DFT results

1. Ba3SrCa2W2O12 (space group P1): r²SCAN+rVV10 largest longitudinal-mode acousto-optic figure of merit 1.56 10⁻¹⁵ s³/kg, maximum n⁷p²/(ρv) for Brillouin scattering 102 10⁻⁹ m² s/kg, pressure coefficient of the mean refractive index 2.34 10⁻³ per GPa
2. Rb2Pa(BO3)2 (space group R-3m): r²SCAN shifted to the HSE06 gap direct optical absorption onset E_onset at 1 μm⁻¹ 3.75 eV, calculated absorption edge offset above E_g 0.91 eV, direct optical absorption onset E_onset at 10 μm⁻¹ 6.97 eV, linear absorption coefficient (direct transitions, 589 nm) 0.00 per μm, maximum theoretical PV efficiency for a 0.5-micrometer-thick absorber (direct absorption only) 1.3 %
3. RbPuSnS3 (space group P21/m): r²SCAN+rVV10 energy above hull (E_hull) 42 meV atom⁻¹, cohesion energy 4.31 eV/atom, volumetric mass density 4.89 g/cm^3, formation energy with SOC -1.417 eV/atom
4. Ca6HfO8 (space group Fm-3m), (111) surface: DFT-r2SCAN surface energy γ 1.60 J/m^2
5. ScGaAlN3 (space group I4mm), -0.8% axial strain in the [001] direction: DFT-r2SCAN a 3.064 Å, lattice constant c 12.55 Å, volumetric mass density 5.179 g/cm^3, average distance from each atom to its closest neighbor 2.018 Å, shortest Ga nearest-neighbour distance 1.987 Å, maximum first-shell Ga–neighbour separation r_max 2.199 Å
6. MnPd8Al2 (space group C2/m): DFT-r2SCAN N(E_F) 0.38 per eV per atom
7. Ir3CuAl3 (space group R3m), -2.4% biaxial strain in the (10-10) plane: vdW-DF-C09 calculated electronic band gap 0.00 eV
8. Ge4MgSSe4 (space group R3m): DFT-PBEsol atomic volume 21.0 A^3/atom
9. MnCN2 (space group R-3m), (01-12)-oriented surface: DFT-r2SCAN surface ionization potential 4.40 eV
10. Ca2MgIn3 (space group Fmmm): DFT-r2SCAN V_zz(Mg) 2.12 ×10²¹ V/m², asymmetry parameter of the electric field gradient at Mg 0.01, unsigned quadrupole coupling constant (QCC) of Mg 10.2 MHz, maximum magnesium nuclear quadrupole resonance (NQR) frequency 3.07 MHz
11. C6H7Cl2N (space group P2_1/c): r²SCAN+rVV10 energy above hull (E_hull) 195 meV atom⁻¹, cohesion energy 4.57 eV/atom, volumetric mass density 1.53 g/cm^3
12. Cs4KSiBiAs2 (space group P2_1/m), temperature: 300: DFT-HSE06 HSE06 BTE lattice thermal conductivity κ_L in the best-conducting direction at 300 K 0.26 W/m·K, average isotopically pure lattice thermal conductivity at 300 K (BTE, HSE06) 0.20 W/m·K, relative contribution of four-phonon processes to the scattering of heat-carrying modes at 300 K, from the Boltzmann transport equation with HSE06 25.3 %, cutoff MFP giving half of the total lattice thermal conductivity at 300 K by the BTE with the HSE06 hybrid functional 4.4 nm, κ_L along a at 300 K (HSE06, BTE) 0.14 W/m·K, κ_lat along the b axis at 300 K from the phonon Boltzmann equation in HSE06 0.26 W/m·K
13. CdSnSbAs (space group I2_12_12_1): r²SCAN+rVV10 rms displacement of Sb along the a axis at 298 K 0.120 Å, square root of the b-axis mean-square displacement of Sb at 298 K 0.125 Å, 298 K rms displacement ⟨u_c²⟩^(1/2) of antimony atoms 0.119 Å, rms displacement of As along the a axis at 298 K 0.117 Å, square root of the b-axis mean-square displacement of As at 298 K 0.116 Å, 298 K rms displacement ⟨u_c²⟩^(1/2) of arsenic atoms 0.127 Å
14. CsMnCl4 (space group C2/m): r²SCAN+U+rVV10 shifted to the HSE06 gap RI at 589 nm (along a) 1.74, refractive index n at 3° from [010] (λ = 589 nm) 2.06, refractive index along c* at a wavelength of 589 nm 2.27
15. TaNb3V8 (space group P3m1): DFT-r2SCAN ΔE_f -0.08 eV/atom
16. MnFe2Cd (space group P4/mmm): DFT-HSE06 ΔE_f 0.19 eV/atom
17. Hf10AuSn7 (space group P-31m): DFT-r2SCAN D(E_F) with spin-orbit interaction 0.56 per eV per atom
18. Ca3Mg3In2 (space group P-62m): DFT-r2SCAN closest Mg–In contact distance 3.08 Å, closest Ca–In contact distance 3.25 Å
19. BaV3O8 (space group C2/m), +2% (001) biaxial strain: DFT-r2SCAN net magnetic moment μ 0.08 μB per atom
20. amorphous Sn0.9Zr0.1O2 on monolayer MoSe2: r²SCAN with hybrid band edges (remark: a learned potential made the glass; this method failed its lab check) electron tunneling barrier -1.547 eV, hole tunneling barrier 3.233 eV
21. Cu2ZnSiS4 (space group Pmn21), Zn on Si's site: r²SCAN with HSE06 band edges trap level E_t − E_v (0/-) 0.18 eV, trap depth E_c − E_t (0/-) 2.49 eV, trap level E_t − E_v (-/2-) 0.60 eV, trap depth E_c − E_t (-/2-) 2.07 eV
22. PrAl3C3 (space group P-6m2), (10-10)-oriented surface: DFT-r2SCAN (remark: may be polar) surface energy γ 1.76 J/m^2
23. HfCo3Ga2 (space group Cmmm): DFT-r2SCAN magnitude of the spin contribution to the cobalt magnetic moment in the presence of SOC 1.06 Bohr magnetons
24. BaPtSn4 (space group Cmcm): DFT-r2SCAN mean Bader atomic volume of barium 26.6 Å³, mean Bader atomic volume of platinum 25.6 Å³, mean Bader atomic volume of tin 27.1 Å³